Simulation summary

| crystal | symmetry | method | remark | result | experiment |
|---|---|---|---|---|---|
| Gd2Mo2O7 | I41/a, #88 | r2SCAN+U | - | calculated least direct gap 1.21 eV | - |
| 2H-GdI2 | - | r2SCAN+rVV10 | - | calculated least direct gap 0.77 eV | - |
| Cs2HgCdF6 | Fm-3m, #225 | PBE0 | - | calculated least direct gap 4.45 eV; density 6.09 g/cm³ | - |
| PN2H | P1, #1 | r2SCAN | - | calculated least direct gap 4.86 eV | - |
| Ga3AsS3 | Amm2 | HSE06 | - | calculated least direct gap 2.22 eV | - |
| HgMoO4 | I41/a, #88 | HSE06 | - | calculated least direct gap 3.19 eV | - |
| rutile-type CoF2 | - | r2SCAN+U | - | calculated least direct gap 3.87 eV | - |
| BaVO3 | P4mm, #99 | r2SCAN+U | - | calculated least direct gap 0.69 eV | - |
| BaSO3 | P21/m | PBE0 | - | calculated least direct gap 6.65 eV; density 4.38 g/cm³; energy above competing phases 92 meV/atom | density = 4.44 g/cm³ |
| LiBaP | P63/mmc, #194 | HSE06 | - | calculated least direct gap 1.68 eV; density 3.82 g/cm³; energy above competing phases -46 meV/atom | - |
| AgAlGeSe4 | I-4, #82 | HSEsol | - | calculated least direct gap 2.48 eV; density 5.07 g/cm³ | - |
| LuMoN3 | Pna21, #33 | HSE06 | - | calculated least direct gap 2.18 eV | - |
| CdNiF5 | C2/c, #15 | r2SCAN+U | - | calculated least direct gap 1.50 eV | - |
| Ca5SiSb2 | R-3m | HSE06 | - | calculated least direct gap 1.63 eV | - |
| Sn3O4 | Pccn, #56 | HSE06 | - | calculated least direct gap 2.74 eV | - |
| Nd2Si2O7 | C2/m, #12 | r2SCAN | 4f levels left out | calculated least direct gap 5.11 eV | - |